Simulation summary

With r²SCAN, we obtain for ScTiFe2Re2 [Imm2] (remark: doubtful) a unit cell volume (Z = 2) of 183.6 Å³ and a volume per atom of 15.30 Å³.
Calculations on Pt4CoAl5 [P4/mmm, No. 123] with PET-OMat-S (machine-learned potential) yield a unit cell volume of 141.4 Å³ and a number of formula units Z of 1.
Calculations on La2NiPdMn2Ge4 [C222, No. 21] with PBEsol yield a unit cell volume of 361.7 Å³ and a number of formula units Z of 2.
With HSE06, we obtain for Fe5Si [P4/mmm] a unit cell volume (6 atoms) of 72.93 Å³.